{"formula": "NaF6B", "sg": "#2", "xc": "DFT (r2SCAN)", "volume of the conventional unit cell [Å³]": 214.4, "number of formula units Z": 2, "volume per atom [Å³]": 13.40}
{"formula": "PdRh4Ta5", "sg": "#123", "xc": "MACE-MPA-0 (machine-learned potential)", "volume of the conventional unit cell [Å³]": 160.5, "number of atoms in the cell": 10, "volume per atom [Å³]": 16.05}
{"formula": "Li6NO5I", "sg": "#216", "xc": "DFT (PBEsol)", "volume of the conventional unit cell (Z = 4) [Å³]": 557.7}
{"formula": "AlCuPt2", "sg": "#156", "xc": "PET-OMat-S (machine-learned potential)", "volume of the conventional unit cell [Å³]": 58.06, "number of formula units Z": 1, "volume per atom [Å³]": 14.51}
{"formula": "Sn2Mo", "sg": "#140", "xc": "mBEEF", "volume of the conventional unit cell [Å³]": 243.3, "number of formula units Z": 4}
{"formula": "MoSTe", "sg": "#186", "xc": "PBE+D3(BJ)", "volume of the conventional unit cell (Z = 2) [Å³]": 121.6}
{"formula": "TaNb3Se2", "sg": "P4mm", "xc": "rVV10", "volume of the conventional unit cell (6 atoms) [Å³]": 118.5}
{"formula": "rock-salt GeC", "xc": "SevenNet-0 (machine-learned potential)", "volume of the conventional unit cell [Å³]": 83.47, "number of atoms in the cell": 8}